formula	space group	method	result
AgCd	Pm-3m	SevenNet-0 (machine-learned potential)	unit cell volume (Z = 1) 39.31 Å³
HfZr3Cl8	R3m, no. 160	rVV10	unit cell volume (hexagonal axes) 781.2 Å³; number of formula units Z 3
SrAg2SiS4	I222, no. 23	r2SCAN0	unit cell volume 350.9 Å³; number of atoms in the cell 16
YMn6SnSi3Ge2	P-6m2, no. 187	DFT (PBE)	unit cell volume 188.6 Å³; number of formula units Z 1
Ir11AgSn10Te2	P-3m1, no. 164	r2SCAN meta-GGA	unit cell volume (Z = 1) 480.2 Å³
CuAlSn2P4	I-4, no. 82	PET-MAD-S 1.6 (machine-learned potential)	unit cell volume (Z = 2) 353.6 Å³
cubic magnesium germanide	-	PET-MAD-S 1.6 (machine-learned potential)	unit cell volume (12 atoms) 258.1 Å³
Ni2V4O9	P-1	r2SCAN+U	unit cell volume 297.9 Å³; number of atoms in the cell 30; volume per atom 9.930 Å³
TaVN3	Pnma	r2SCAN meta-GGA	unit cell volume 181.4 Å³; number of atoms in the cell 20
β-cobalt aluminide	-	DFT (PBE)	unit cell volume 23.19 Å³; number of atoms in the cell 2
MgZnHg4Se6	Cm, no. 8	DFT (PBEsol)	unit cell volume (Z = 2) 654.9 Å³
Cd6Se5S	P31m, no. 157	Stillinger-Weber (force field)	unit cell volume 326.3 Å³; number of atoms in the cell 12
ZnBi2Se4	R3m, no. 160	rev-vdW-DF2	unit cell volume (hexagonal axes) 620.7 Å³; number of formula units Z 3
EuAu2(SO4)4	C2/m, no. 12	r2SCAN meta-GGA	unit cell volume 669.3 Å³; number of atoms in the cell 46
Hf2TaN2	R3m, no. 160	DFT (PBEsol)	unit cell volume (hexagonal axes, 15 atoms) 195.0 Å³; volume per atom 13.00 Å³
monocalcium aluminate	P4122, no. 91	r2SCAN meta-GGA	unit cell volume 293.4 Å³; number of atoms in the cell 28; volume per atom 10.48 Å³